r2SCAN meta-GGA gives orthorhombic Bi3O7Ta in C2221, orthorhombic an average electronic contribution to the dielectric constant of 6.01.

r2SCAN meta-GGA predicts that Bi2Ga4O9 in Pbam has an average electronic contribution to the dielectric constant of 4.30.